DFT results

DFT (PBEsol) run on cubic CrRh2Sn (space group Fm-3m) finished: a = 6.208 angstrom, mass density = 10.45 g/cm3, nearest-neighbor distance averaged over all atoms = 2.688 angstrom
DFT (r2SCAN) run on trigonal SrVSeO6 (space group P-31c) finished: electron eff. mass (ab plane) = 5.5 m_0, effective mass of electrons along the crystallographic c axis = 44 m_0
r²SCAN with HSE06 band edges run on trigonal BaAg2S2 (space group P-3m1), Gd_Ag (remark: further charges may be stable; 4f levels left out) finished: (2+/1+) level relative to the valence band maximum = 1.91 eV, (2+/1+) level's depth below the conduction band minimum = 0.05 eV, (1+/0) level relative to the valence band maximum = 1.95 eV, (1+/0) level's depth below the conduction band minimum = 0.01 eV
r²SCAN with HSE06 band edges run on triclinic Cs3LiTi7O16 (space group P1), Li_Ti, 1a position with (x, y, z) = (0.2, 0.1, 0.62) finished: unpaired-electron count n_unp at a net charge of 0 = 1, unpaired-electron count n_unp at a net charge of -1 = 0.00, unpaired-electron count n_unp at a net charge of -3 = 0.00